## CdP2 (cadmium diphosphide) (space group I4122), temperature: 600 K
DFT (r2SCAN) results
phononic part of the thermal conductivity: 2.4 W/(m·K)
lattice contribution to thermal conductivity in the isotopically pure limit: 2.4 W/(m·K)
κ_L at 100 nm grain size: 1.6 W/(m·K)
lattice thermal diffusivity: 1.4 mm²/s
isochoric heat capacity per unit volume: 1.79 MJ/(m³ K)
anharmonic phonon linewidth as a percentage of phonon frequency (weighted by heat capacity): 3.5

## BaV2SiO8 (space group P-3), temperature: 600 K
DFT (r2SCAN) results
phononic part of the thermal conductivity: 1.8 W/(m·K)
lattice contribution to thermal conductivity in the isotopically pure limit: 1.8 W/(m·K)
κ_L at 100 nm grain size: 1.7 W/(m·K)
lattice thermal diffusivity: 0.68 mm²/s
isochoric heat capacity per unit volume: 2.67 MJ/(m³ K)
anharmonic phonon linewidth as a percentage of phonon frequency (weighted by heat capacity): 6.2

## CsNa2Be6(BO3)5 (space group C2), temperature: 300 K
DFT (r2SCAN) results
phononic part of the thermal conductivity: 1.7 W/(m·K)
lattice contribution to thermal conductivity in the isotopically pure limit: 1.7 W/(m·K)
κ_L at 100 nm grain size: 1.7 W/(m·K)
lattice thermal diffusivity: 0.81 mm²/s
isochoric heat capacity per unit volume: 2.10 MJ/(m³ K)

## WTeSe (space group P-3m1), temperature: 600 K
r²SCAN+rVV10 results
κ_L,a: 18 W/(m·K)
lattice thermal conductivity along [010]: 18 W/(m·K)
κ_ph ∥ c: 0.63 W/(m·K)

## AcOBr (actinium oxybromide) (space group P4/nmm), temperature: 600 K
DFT (r2SCAN) results
phononic part of the thermal conductivity: 2.3 W/(m·K)
lattice contribution to thermal conductivity in the isotopically pure limit: 2.3 W/(m·K)
κ_L at 100 nm grain size: 2.0 W/(m·K)
lattice thermal diffusivity: 1.3 mm²/s
isochoric heat capacity per unit volume: 1.72 MJ/(m³ K)
anharmonic phonon linewidth as a percentage of phonon frequency (weighted by heat capacity): 3.0

## Na4UO5 (space group I4/m), temperature: 300 K
DFT (r2SCAN) results
κ_L,a: 4.3 W/(m·K)
lattice thermal conductivity along [010]: 4.3 W/(m·K)
κ_ph ∥ c: 6.8 W/(m·K)

## Er(SeO3)F (space group P21/c), temperature: 300 K
DFT (r2SCAN) results
κ_L,a: 3.4 W/(m·K)
lattice thermal conductivity along [010]: 2.6 W/(m·K)
κ_ph ∥ c: 2.6 W/(m·K)

## SrCaMgSbAs (space group Cmc21), temperature: 300 K
r²SCAN+rVV10 results
phononic part of the thermal conductivity: 2.8 W/(m·K)
lattice contribution to thermal conductivity in the isotopically pure limit: 2.8 W/(m·K)
κ_L at 100 nm grain size: 1.9 W/(m·K)
lattice thermal diffusivity: 2.1 mm²/s
isochoric heat capacity per unit volume: 1.35 MJ/(m³ K)
anharmonic phonon linewidth as a percentage of phonon frequency (weighted by heat capacity): 1.3

## CaCoSi2O6 (space group C2/c), at 600 K
r²SCAN+U results
κ_L,a: 3.3 W/(m·K)
lattice thermal conductivity along [010]: 2.9 W/(m·K)
κ_ph ∥ c: 5.2 W/(m·K)

## SrSb2O4 (space group C2/m), temperature: 300 K
r²SCAN+rVV10 results
κ_L,a: 1.1 W/(m·K)
lattice thermal conductivity along [010]: 8.9 W/(m·K)
κ_ph ∥ c: 2.1 W/(m·K)

## CaFeF5 (space group P21/c), at 300 K
r²SCAN+U results
κ_L,a: 1.6 W/(m·K)
lattice thermal conductivity along [010]: 1.8 W/(m·K)
κ_ph ∥ c: 1.8 W/(m·K)

## BaGd2ZnO5 (space group Pnma), temperature: 300 K
DFT (r2SCAN) results
κ_L,a: 2.5 W/(m·K)
lattice thermal conductivity along [010]: 3.5 W/(m·K)
κ_ph ∥ c: 2.8 W/(m·K)